Simulation summary

With DFT (r2SCAN), we obtain for Ru2GeSb [Pmc21] a unscreened plasma energy of free electrons of 2.31 eV, a least unscreened plasma energy over polarisations of 1.42 eV, a lowest plasmon of 20.02 eV, an interband onset of 0.37 eV, a sunlight absorbed by an opaque piece of 53 % and a daylight through a 10 nm film of 22 %. Calculations on La2AuGa [P4/mmm] with DFT (r2SCAN) yield a unscreened plasma energy of free electrons of 4.25 eV, a least unscreened plasma energy over polarisations of 4.13 eV, a lowest plasmon of 11.75 eV, a plasmonic quality −ε1/ε2 at 633 nm of 0.41, a sunlight absorbed by an opaque piece of 37 % and a daylight through a 10 nm film of 26 %. Calculations on Ca5MgZn6 [Immm] with DFT (r2SCAN) yield a unscreened plasma energy of free electrons of 4.87 eV, a least unscreened plasma energy over polarisations of 4.36 eV, a lowest plasmon of 11.75 eV, a plasmonic quality −ε1/ε2 at 633 nm of 0.61, a sunlight absorbed by an opaque piece of 28 % and a daylight through a 10 nm film of 37 %. With DFT (r2SCAN), we obtain for Zr7Rh3 [P63mc] a unscreened plasma energy of free electrons of 1.83 eV, a least unscreened plasma energy over polarisations of 1.61 eV, a lowest plasmon of 15.45 eV, a plasmonic quality −ε1/ε2 at 633 nm of 0.15, a sunlight absorbed by an opaque piece of 39 % and a daylight through a 10 nm film of 22 %. Calculations on La2Ni4AgGe3 [P-4m2] with DFT (r2SCAN) yield a unscreened plasma energy of free electrons of 3.94 eV, a least unscreened plasma energy over polarisations of 2.98 eV, a lowest plasmon of 14.13 eV, a plasmonic quality −ε1/ε2 at 633 nm of 0.11, a sunlight absorbed by an opaque piece of 44 % and a daylight through a 10 nm film of 30 %. Calculations on Zr4CN3 [Pm-3m] with DFT (r2SCAN) yield a unscreened plasma energy of free electrons of 7.06 eV, a lowest plasmon of 2.61 eV, a width of clear window above plasmon of 0.00 eV, a plasmonic quality −ε1/ε2 at 633 nm of 3.6, a sunlight absorbed by an opaque piece of 25 % and a daylight through a 10 nm film of 76 %. With DFT (r2SCAN), we obtain for MgTiNiPt [F-43m] a unscreened plasma energy of free electrons of 1.83 eV, a least unscreened plasma energy over polarisations of 1.77 eV, a lowest plasmon of 14.02 eV, a plasmonic quality −ε1/ε2 at 633 nm of 0.06, a sunlight absorbed by an opaque piece of 42 % and a daylight through a 10 nm film of 29 %. Calculations on Mg2NiRh [P4/mmm] with DFT (r2SCAN) yield a unscreened plasma energy of free electrons of 5.27 eV, a least unscreened plasma energy over polarisations of 5.06 eV, a lowest plasmon of 14.96 eV, a plasmonic quality −ε1/ε2 at 633 nm of 0.57, a sunlight absorbed by an opaque piece of 35 % and a daylight through a 10 nm film of 30 %.